Crystal	Symmetry	Functional	Result
Ga2GeS	No. 122	DFT (r2SCAN)	cell volume V (Z = 4) 353.1 Å³; volume per atom 22.07 Å³
Pt4B3	C2/c	DFT (r2SCAN)	cell volume (28 atoms) 352.5 Å³